Calculated properties

Task: estimate the r2SCAN + SOC result for Mn in Im-3m.
Answer: magnetic anisotropy constant K 0.0050 MJ/m³ and E<sub>MAE</sub> 0.0005 meV per magnetic atom

Task: estimate the r2SCAN + SOC result for FeRhIr in P3m1, trigonal.
Answer: magnetic anisotropy constant K 11.3 MJ/m³ and E<sub>MAE</sub> 2.9 meV per magnetic atom

Task: estimate the r2SCAN + SOC result for MnVSb<sub>2</sub>O<sub>8</sub> in Cmmm, orthorhombic.
Answer: magnetic anisotropy constant K 0.97 MJ/m³ and E<sub>MAE</sub> 0.41 meV per magnetic atom

Q: What does r2SCAN + SOC give for SrMnRuGe<sub>2</sub> in I-4m2, tetragonal?
A: The magnetic anisotropy constant K is 1.16 MJ/m³, the E<sub>MAE</sub> is 0.70 meV per magnetic atom, the anisotropy field is 8.3 T, the κ (magnetic hardness) is 3.45, the theoretical limit of the magnetic energy product (BH)_max is 25 kJ/m³ and the spin magnetisation is 0.35 T.